Computed values

compound; space group; system; functional; remark; result
Sr2MgPt2In3; Cm; -; r²SCAN; -; "interband contribution to ε2 at 0.5 eV 67; interband contribution to ε2 at 0.75 eV 34; interband contribution to ε2 at 1 eV 29; interband contribution to ε2 at 1.25 eV 20; interband contribution to ε2 at 1.5 eV 20; interband contribution to ε2 at 2 eV 12"
iron distannide; I4/mcm, #140; 600 K; r²SCAN; "metallic, and in good metals electrons carry most of the heat; by PBEsol, their part is 21 W/(m K) at 300 K; the lattice part leaves out scattering by electrons, so may be too high"; "phonon thermal conductivity (κph) 2.5 W/mK; lattice thermal conductivity κl in the absence of isotopic disorder 2.5 W/mK; lattice thermal conductivity at a crystallite size of 100 nm 1.9 W/mK; lattice thermal diffusivity (D_lat) 1.2 mm²/s; isochoric heat capacity per unit volume 2.14 MJ/(m³ K); heat-capacity-weighted relative anharmonic linewidth (% of phonon frequency) 3.3"